Crystal; Space group; Functional; Magnetic moment [μB per formula unit]
Rh2RuZn5; Pnma; r2SCAN+rVV10; 0.00
CdGePbS4; I-4; r2SCAN+rVV10; 0.00